Calculated properties

With r²SCAN, we obtain for Zn4Ga4Al in I4/mmm, #139 a Zn 3d orbital occupancy per atom of 10, an occupied Zn 3d band centre relative to EF of -7.89 eV, a Ga 4s orbital occupancy per atom of 1.3, an occupied Ga 4s band centre relative to EF of -5.94 eV, a Ga 4p orbital occupancy per atom of 2.4 and an occupied Ga 4p band centre relative to EF of -4.48 eV.
With r²SCAN, we obtain for Pd2MnSn in Fm-3m a Sn 5p orbital occupancy per atom of 3.0 and an occupied Sn 5p band centre relative to EF of -3.84 eV.
Calculations on Li2Ba3V2O7Cl4 in C2/m, #12 with r²SCAN yield a Ba 5p orbital occupancy per atom of 6.0, a barium 5p band centre (filled states only, valence band top at zero) of -10.36 eV, a V 3d orbital occupancy per atom of 3.0, a vanadium 3d band centre (filled states only, valence band top at zero) of -3.04 eV, an O 2p orbital occupancy per atom of 4.9 and an oxygen 2p band centre (filled states only, valence band top at zero) of -2.02 eV.
Calculations on Y4Ni2InSi4 in C2/m with r²SCAN yield an Y 4d orbital occupancy per atom of 2.2, an occupied Y 4d band centre relative to EF of -2.49 eV, a Ni 3d orbital occupancy per atom of 8.9, an occupied Ni 3d band centre relative to EF of -2.17 eV, an In 5s orbital occupancy per atom of 1.1 and an occupied In 5s band centre relative to EF of -6.07 eV.
With r²SCAN+U, we obtain for MgMnP4O12 in C2/c, #15 a Mn 3d orbital occupancy per atom of 5.2, a manganese 3d band centre (filled states only, valence band top at zero) of -1.77 eV, a P 3p orbital occupancy per atom of 1.1, a phosphorus 3p band centre (filled states only, valence band top at zero) of -7.02 eV, an O 2p orbital occupancy per atom of 5.0 and an oxygen 2p band centre (filled states only, valence band top at zero) of -4.37 eV.
Calculations on HoCo5P3 in Pnma, #62 with r²SCAN yield a Ho 5d orbital occupancy per atom of 2.5, a Co 3d orbital occupancy per atom of 7.9, an occupied Co 3d band centre relative to EF of -2.16 eV, a P 3p orbital occupancy per atom of 3.7 and an occupied P 3p band centre relative to EF of -5.33 eV.
Calculations on C2H4N3O4PZn in Pca21 with r²SCAN+rVV10 yield an O 2p orbital occupancy per atom of 5.1, an oxygen 2p band centre (filled states only, valence band top at zero) of -2.80 eV, a N 2p orbital occupancy per atom of 3.6, a nitrogen 2p band centre (filled states only, valence band top at zero) of -4.19 eV, a H 1s orbital occupancy per atom of 0.6 and a hydrogen 1s band centre (filled states only, valence band top at zero) of -6.85 eV.
With r²SCAN, we obtain for KEuFe4P4 in P4/mmm a K 3p orbital occupancy per atom of 6.0, an occupied K 3p band centre relative to EF of -14.49 eV, a Eu 5d orbital occupancy per atom of 1.8, a Eu 4f orbital occupancy per atom of 6.8, an occupied Eu 4f band centre relative to EF of -0.41 eV and a Fe 3d orbital occupancy per atom of 6.8.
With r²SCAN, we obtain for Fe4Ni2GeSi in P-4m2 a Fe 3d orbital occupancy per atom of 6.8, an occupied Fe 3d band centre relative to EF of -2.86 eV, a Ni 3d orbital occupancy per atom of 8.9, an occupied Ni 3d band centre relative to EF of -2.81 eV, a Ge 4s orbital occupancy per atom of 1.4 and an occupied Ge 4s band centre relative to EF of -10.40 eV.
Calculations on HfPdCuSi2 in I-4m2, #119 with r²SCAN yield a Hf 5d orbital occupancy per atom of 3.2, an occupied Hf 5d band centre relative to EF of -2.89 eV, a Pd 4d orbital occupancy per atom of 9.3, an occupied Pd 4d band centre relative to EF of -4.67 eV, a Cu 3d orbital occupancy per atom of 9.7 and an occupied Cu 3d band centre relative to EF of -3.89 eV.
Calculations on TiCoZn2 in Pmmn, #59 with r²SCAN yield a Ti 3d orbital occupancy per atom of 3.2, an occupied Ti 3d band centre relative to EF of -1.84 eV, a Co 3d orbital occupancy per atom of 8.0, an occupied Co 3d band centre relative to EF of -2.02 eV, a Zn 3d orbital occupancy per atom of 9.9 and an occupied Zn 3d band centre relative to EF of -7.54 eV.
With r²SCAN+rVV10, we obtain for C16H11OCl in P1 a C 2p orbital occupancy per atom of 2.8, a carbon 2p band centre (filled states only, valence band top at zero) of -4.76 eV, a H 1s orbital occupancy per atom of 0.7, a hydrogen 1s band centre (filled states only, valence band top at zero) of -5.70 eV, an O 2p orbital occupancy per atom of 4.6 and an oxygen 2p band centre (filled states only, valence band top at zero) of -3.10 eV.
Calculations on AuSn3 in I-42m, #121 with r²SCAN yield an Au 5d orbital occupancy per atom of 9.6, an occupied Au 5d band centre relative to EF of -5.16 eV, a Sn 5s orbital occupancy per atom of 1.7, an occupied Sn 5s band centre relative to EF of -6.72 eV, a Sn 5p orbital occupancy per atom of 2.4 and an occupied Sn 5p band centre relative to EF of -3.41 eV.
Calculations on CsRbPbSe2 in C2/m, #12 with r²SCAN+rVV10 yield a Cs 5p orbital occupancy per atom of 6.0, a cesium 5p band centre (filled states only, valence band top at zero) of -8.41 eV, a Rb 4p orbital occupancy per atom of 6.0, a rubidium 4p band centre (filled states only, valence band top at zero) of -10.96 eV, a Pb 6s orbital occupancy per atom of 1.8 and a lead 6s band centre (filled states only, valence band top at zero) of -7.39 eV.
With r²SCAN, we obtain for Ti3CrGa2C2 in P3m1, #156 a Ga 4p orbital occupancy per atom of 2.3, an occupied Ga 4p band centre relative to EF of -2.81 eV, a C 2p orbital occupancy per atom of 3.3 and an occupied C 2p band centre relative to EF of -3.85 eV.
Calculations on IrAg2Sn8 in P-1 with r²SCAN yield an Ir 5d orbital occupancy per atom of 8.2, an occupied Ir 5d band centre relative to EF of -2.90 eV, an Ag 4d orbital occupancy per atom of 9.8, an occupied Ag 4d band centre relative to EF of -5.22 eV, a Sn 5s orbital occupancy per atom of 1.5 and an occupied Sn 5s band centre relative to EF of -7.26 eV.
With r²SCAN, we obtain for YPtAuGa2 in P4/nmm, #129 a Ga 4s orbital occupancy per atom of 1.2, an occupied Ga 4s band centre relative to EF of -7.00 eV, a Ga 4p orbital occupancy per atom of 2.4 and an occupied Ga 4p band centre relative to EF of -3.41 eV.
With r²SCAN, we obtain for La(SeO3)2 in C2/c, #15 an O 2p orbital occupancy per atom of 4.8 and an occupied O 2p band centre relative to EF of -2.69 eV.
Calculations on Y2ZnBi4 in P-4m2, #115 with r²SCAN+rVV10 yield an Y 4d orbital occupancy per atom of 2.1, a Zn 3d orbital occupancy per atom of 10, an occupied Zn 3d band centre relative to EF of -7.93 eV, a Bi 6s orbital occupancy per atom of 1.7, an occupied Bi 6s band centre relative to EF of -11.10 eV and a Bi 6p orbital occupancy per atom of 3.6.
With r²SCAN, we obtain for BiP5O14 in Pnma, #62 a Bi 6s orbital occupancy per atom of 1.9, a bismuth 6s band centre (filled states only, valence band top at zero) of -6.80 eV, a Bi 6p orbital occupancy per atom of 1.1, a bismuth 6p band centre (filled states only, valence band top at zero) of -4.83 eV, a P 3p orbital occupancy per atom of 1.1 and a phosphorus 3p band centre (filled states only, valence band top at zero) of -5.82 eV.
Calculations on ordered ZnIn0.5Ga1.5 in C2/m, #12 with r²SCAN yield a Zn 3d orbital occupancy per atom of 9.9, an occupied Zn 3d band centre relative to EF of -7.93 eV, an In 5s orbital occupancy per atom of 1.4, an occupied In 5s band centre relative to EF of -4.93 eV, an In 5p orbital occupancy per atom of 1.9 and an occupied In 5p band centre relative to EF of -3.53 eV.
With r²SCAN, we obtain for Y3Sc2Ge3 in P6_3/mcm, #193 an Y 4d orbital occupancy per atom of 2.0, an occupied Y 4d band centre relative to EF of -1.73 eV, a Sc 3d orbital occupancy per atom of 1.8, an occupied Sc 3d band centre relative to EF of -1.75 eV, a Ge 4s orbital occupancy per atom of 1.4 and an occupied Ge 4s band centre relative to EF of -8.46 eV.
Calculations on Hf8C5N3 in R-3m, #166 with r²SCAN yield a Hf 5d orbital occupancy per atom of 2.5, an occupied Hf 5d band centre relative to EF of -4.29 eV, a C 2p orbital occupancy per atom of 3.4, an occupied C 2p band centre relative to EF of -3.65 eV, a N 2p orbital occupancy per atom of 4.2 and an occupied N 2p band centre relative to EF of -5.12 eV.
Calculations on C18H20CuN4O6 in P-1, #2 with r²SCAN+rVV10 yield a C 2p orbital occupancy per atom of 2.6, a carbon 2p band centre (filled states only, valence band top at zero) of -5.23 eV, an O 2p orbital occupancy per atom of 4.6 and an oxygen 2p band centre (filled states only, valence band top at zero) of -4.09 eV.